Calculations on Y4FeGa in #2 with r²SCAN yield a field gradient Vzz (Fe) of -1.52 ×10²¹ V/m², a field gradient's asymmetry (Fe) of 0.91, a field gradient Vzz (Ga) of 6.50 ×10²¹ V/m², a field gradient's asymmetry (Ga) of 0.17, a quadrupole coupling size (Ga) of 26.9 MHz and a highest NQR line (Ga) of 13.5 MHz.

Calculations on Ag5Al2 in #2 with r²SCAN yield a field gradient Vzz (Al) of 0.48 ×10²¹ V/m², a field gradient's asymmetry (Al) of 0.53, a quadrupole coupling size (Al) of 1.69 MHz and a highest NQR line (Al) of 0.482 MHz.

Calculations on C10H21NO7 in #4 with r2SCAN+rVV10 yield a field gradient Vzz (N) of -6.95 ×10²¹ V/m², a field gradient's asymmetry (N) of 0.21, a quadrupole coupling size (N) of 3.43 MHz and a highest NQR line (N) of 2.75 MHz.

With r2SCAN+rVV10, we obtain for Pb3CdI2Cl6 in #12 a field gradient Vzz (Cd) of -5.62 ×10²¹ V/m², a field gradient's asymmetry (Cd) of 0.42, a field gradient Vzz (I) of 24.4 ×10²¹ V/m², a field gradient's asymmetry (I) of 0.57, a quadrupole coupling size (I) of 406 MHz and a highest NQR line (I) of 115 MHz.

Calculations on C18H12N2S2 in #5 with r2SCAN+rVV10 yield a field gradient Vzz (N) of -7.71 ×10²¹ V/m², a field gradient's asymmetry (N) of 0.44, a quadrupole coupling size (N) of 3.81 MHz, a highest NQR line (N) of 3.28 MHz, a field gradient Vzz (S) of 20.1 ×10²¹ V/m² and a field gradient's asymmetry (S) of 0.47.

Calculations on Fr2TaOCl5 in #107 with r2SCAN+rVV10 yield a field gradient Vzz (O) of -5.73 ×10²¹ V/m², a field gradient's asymmetry (O) of 0.00, a quadrupole coupling size (O) of 3.55 MHz and a highest NQR line (O) of 1.06 MHz.

With r2SCAN+U, we obtain for Mg5MnO6 in C2/m a field gradient Vzz (Mn) of 0.58 ×10²¹ V/m², a field gradient's asymmetry (Mn) of 0.45, a quadrupole coupling size (Mn) of 4.63 MHz and a highest NQR line (Mn) of 1.34 MHz.

Calculations on Zr3ZnS in Cmcm with r²SCAN yield a field gradient Vzz (Zn) of -2.04 ×10²¹ V/m², a field gradient's asymmetry (Zn) of 0.85, a quadrupole coupling size (Zn) of 6.01 MHz, a highest NQR line (Zn) of 1.63 MHz, a field gradient Vzz (S) of -1.58 ×10²¹ V/m² and a field gradient's asymmetry (S) of 0.30.

Calculations on PdRhTe in Pnma with r²SCAN yield a field gradient Vzz (Te) of -8.36 ×10²¹ V/m² and a field gradient's asymmetry (Te) of 0.61.

Calculations on Y4Ni3Ga16 in #123 with r²SCAN yield a field gradient Vzz (Y) of 2.66 ×10²¹ V/m² and a field gradient's asymmetry (Y) of 0.81.

With r²SCAN, we obtain for EuAl2As2O7 in R32 a field gradient Vzz (Eu) of -6.05 ×10²¹ V/m², a field gradient's asymmetry (Eu) of 0.00, a quadrupole coupling size (Eu) of 132 MHz, a highest NQR line (Eu) of 39.6 MHz, a field gradient Vzz (Al) of -1.55 ×10²¹ V/m² and a field gradient's asymmetry (Al) of 0.00.

With r²SCAN, we obtain for Ca6Ag5In in Cmmm a field gradient Vzz (In) of 4.90 ×10²¹ V/m², a field gradient's asymmetry (In) of 0.11, a quadrupole coupling size (In) of 91.5 MHz and a highest NQR line (In) of 15.2 MHz.

Calculations on La4RuN in #12 with r2SCAN+rVV10 yield a field gradient Vzz (Ru) of 9.52 ×10²¹ V/m², a field gradient's asymmetry (Ru) of 0.13, a quadrupole coupling size (Ru) of 106 MHz, a highest NQR line (Ru) of 31.7 MHz, a field gradient Vzz (N) of -2.52 ×10²¹ V/m² and a field gradient's asymmetry (N) of 0.04.

With r²SCAN, we obtain for TlCO3 in #148 a field gradient Vzz (C) of 2.84 ×10²¹ V/m², a field gradient's asymmetry (C) of 0.00, a field gradient Vzz (O) of 11.9 ×10²¹ V/m², a field gradient's asymmetry (O) of 0.98, a quadrupole coupling size (O) of 7.38 MHz and a highest NQR line (O) of 1.96 MHz.

Calculations on Ag2Cl6F in #15 with r2SCAN+rVV10 yield a field gradient Vzz (Ag) of -5.72 ×10²¹ V/m², a field gradient's asymmetry (Ag) of 0.54, a field gradient Vzz (F) of 22.9 ×10²¹ V/m² and a field gradient's asymmetry (F) of 0.21.

Calculations on La2InGe2 in #55 with r²SCAN yield a field gradient Vzz (In) of -10.1 ×10²¹ V/m², a field gradient's asymmetry (In) of 0.65, a quadrupole coupling size (In) of 189 MHz and a highest NQR line (In) of 30.4 MHz.